Calculated properties

Q: What does r²SCAN give for Cs3ScF6 [P4/mnc]?
A: The energy separation between the two highest valence bands is 0.00 eV.

Task: estimate the r²SCAN result for NdDyS3 [Pnma].
Answer: energy separation between the two highest valence bands 0.00 eV

Q: What does r2SCAN+rVV10 give for C14H14O4 [P-1, no. 2]?
A: The energy separation between the two highest valence bands is 0.22 eV.

Q: What does r2SCAN+rVV10 give for C9H10ClNO2 [P-1, no. 2]?
A: The energy separation between the two highest valence bands is 0.09 eV.

Q: What does r²SCAN give for CaSc2HfO6 [R3]?
A: The energy separation between the two highest valence bands is 0.06 eV.

Task: estimate the r²SCAN result for krauskopfite (BaSi2O4(OH)2·2H2O).
Answer: energy separation between the two highest valence bands 0.00 eV

Q: What does r²SCAN give for B3 Na3 O9 Pm2 [Amm2, no. 38]?
A: The energy separation between the two highest valence bands is 0.10 eV.

Q: What does r²SCAN give for Bi1 Br1 Mg1 S2 [C2/m, no. 12]?
A: The energy separation between the two highest valence bands is 0.05 eV.

Task: estimate the r2SCAN+rVV10 result for Au2 Br8 Ca1 [I422, no. 97].
Answer: energy separation between the two highest valence bands 0.00 eV

Task: estimate the r²SCAN result for O12 Rb2 Ti1 W3 [C2, no. 5].
Answer: energy separation between the two highest valence bands 0.03 eV

Task: estimate the r2SCAN+rVV10 result for C10H10Cl2N2O [P-1, no. 2].
Answer: energy separation between the two highest valence bands 0.18 eV

Q: What does r2SCAN+rVV10 give for C17H13FO2 [P-1, no. 2]?
A: The energy separation between the two highest valence bands is 0.03 eV.